{"compound": "PtSe2(0001)/MoO3(100)", "method": "r2SCAN+rVV10", "remark": "this method failed a lab check: work of separation", "ideal work of separation (W_sep) [J/m²]": 0.239}
{"compound": "Ba2SnTe2S2", "space_group": "P21/m", "method": "r2SCAN+rVV10", "1D u_rms(Ba) at 0 K [angstrom]": 0.043, "1D u_rms(Sn) at 0 K [angstrom]": 0.040, "1D u_rms(Te) at 0 K [angstrom]": 0.047, "1D u_rms(S) at 0 K [angstrom]": 0.056}
{"compound": "LaAuSe2", "space_group": "C2/m", "system": "-1% biaxial strain in the (001) plane", "method": "DFT (PBEsol)", "energy difference ΔE with respect to the unstrained lattice [meV/atom]": 0.850, "direction-averaged in-plane stress σip (positive for tension) [GPa]": -0.480}
{"compound": "Sr3In2P4", "space_group": "Pnnm", "system": "electrons", "method": "r2SCAN + spin-orbit coupling", "remark": "The undoped crystal's own electrons and holes change the coefficient by 10 μV/K or more up to 10¹⁸ per cm³ at 900 K, and the second set's often at heavier doping and lower temperature too. Those values hang on the gap, and on giving electrons and holes the same relaxation time. r2SCAN usually makes a gap too narrow. HSE06 gives these bands a gap of 1.33 eV", "absolute Seebeck coefficient S(T = 900 K) at doping level N = 1e+18 cm⁻³ [uV/K]": -569, "absolute Seebeck coefficient S(T = 900 K) at doping level N = 1e+19 cm⁻³ [uV/K]": -386, "absolute Seebeck coefficient S(T = 900 K) at doping level N = 1e+20 cm⁻³ [uV/K]": -210, "absolute Seebeck coefficient S(T = 900 K) at doping level N = 1e+21 cm⁻³ [uV/K]": -48}
{"compound": "BiSnO2F", "space_group": "P21/m", "method": "r2SCAN meta-GGA", "electric field gradient (EFG) Vzz at bismuth nuclei [×10²¹ V/m²]": -41.9, "EFG asymmetry parameter η at the Bi site": 0.26, "magnitude of the Bi quadrupole coupling constant [MHz]": 428, "frequency of the uppermost Bi NQR line [MHz]": 70.9, "electric field gradient (EFG) Vzz at tin nuclei [×10²¹ V/m²]": -23.5, "EFG asymmetry parameter η at the Sn site": 0.04}
{"compound": "La4Mg7Ge6", "space_group": "C2/m", "method": "r2SCAN meta-GGA", "minimum magnesium–germanium bond distance d_min [angstrom]": 2.62, "minimum lanthanum–germanium bond distance d_min [angstrom]": 3.15}
{"compound": "KBe2(BO3)F2", "space_group": "R-3c", "system": "hole transport", "method": "HSE06 + spin-orbit coupling", "absolute Seebeck coefficient S(T = 600 K) at doping level N = 1e+18 cm⁻³ [uV/K]": 781, "absolute Seebeck coefficient S(T = 600 K) at doping level N = 1e+19 cm⁻³ [uV/K]": 583, "absolute Seebeck coefficient S(T = 600 K) at doping level N = 1e+20 cm⁻³ [uV/K]": 384, "absolute Seebeck coefficient S(T = 600 K) at doping level N = 1e+21 cm⁻³ [uV/K]": 188}
{"compound": "cubic BaF2", "system": "O_F center", "method": "DD-RSH-CAM", "(+/2+) level relative to the valence band maximum [eV]": 2.82, "(+/2+) level's depth below the conduction band minimum [eV]": 9.64, "(0/+) level relative to the valence band maximum [eV]": 4.79, "donor ionization energy (0/+) [eV]": 7.68, "acceptor ionization energy (-/0) [eV]": 7.82, "(-/0) level's depth below the conduction band minimum [eV]": 4.64}
{"compound": "AgBiMo2O8", "space_group": "I-4", "method": "r2SCAN meta-GGA", "elastic constant C16 [GPa]": 12.9}
{"compound": "EuHPO4", "space_group": "P21/c", "method": "HSE06 hybrid DFT", "calculated lowest direct bandgap [eV]": 2.98}
{"compound": "Sr23CoNb4O32", "space_group": "Cm", "method": "r2SCAN meta-GGA", "remark": "the magnetic order is undecided", "maximum magnetic moment on an individual atom [μB]": 0.41, "magnetization [T]": 0.00}
{"compound": "Y7Mg2Co2", "space_group": "Imm2", "method": "r2SCAN meta-GGA", "elastic constant C44 [GPa]": 19.8, "elastic constant C55 [GPa]": 14.4, "elastic constant C66 [GPa]": 21.3}
{"compound": "ThTaN3", "space_group": "Pnma", "method": "HSE06 hybrid DFT", "calculated Eg [eV]": 1.53}
{"compound": "ZrPd2In", "space_group": "P63/mmc", "method": "HSE06 hybrid DFT", "formation energy from the elements [eV atom⁻¹]": -0.80}
{"compound": "Hf5Ga2C3", "space_group": "R-3m", "system": "at a pressure of 12 GPa", "method": "PET-OMAD-S (machine-learned potential)", "wavenumber of the lowest-lying optical phonon at the Brillouin zone centre (negative if imaginary) [1/cm]": 53.44}
{"compound": "ErMn6Sn6", "space_group": "P6/mmm", "method": "r2SCAN meta-GGA", "elastic constant C11 [GPa]": 122, "elastic constant C12 [GPa]": 22.6, "elastic constant C13 [GPa]": 33.7, "elastic constant C33 [GPa]": 173, "elastic constant C44 [GPa]": 46.4}